Simulation summary

## Na₃Li₂InO₄ (C2)
r2SCAN+D3(BJ)-ATM results
remark: doubtful: it includes the strain energy of another functional's geometry
formation energy referenced to the C2/m phases of Li₅InO₄ and Na₅InO₄: 62.89 meV atom⁻¹